hexagonal SrPdSb (space group P-6m2)
functional: r2SCAN
unit cell volume (Z = 1): 81.29 Å³
volume per atom: 27.10 Å³

orthorhombic AuO2F (space group C222_1)
functional: LDA
remark: doubtful: it relaxed to a cell whose proportions differ from the given one's by over 8%
unit-cell volume: 203.5 Å³
number of atoms in the cell: 16

rhombohedral Gd2RhPd3Sn2 (space group R3m)
functional: PBE
unit-cell volume (hexagonal axes): 473.3 Å³
number of formula units Z: 3
volume per atom: 19.72 Å³

hexagonal BaCaAsH (space group P6_3mc)
functional: r2SCAN
cell volume (Z = 2): 227.4 Å³